{"formula": "MAX-phase V₂GeC", "xc": "HSEsol", "total magnetic moment [μB per formula unit]": 0.00}